Task: estimate the DFT (r2SCAN) result for YPd5Sn in P4/mmm.
Answer: R at λ = 450 nm 54 %, R at λ = 550 nm 57 %, R at λ = 633 nm 60 % and R at λ = 650 nm 60 %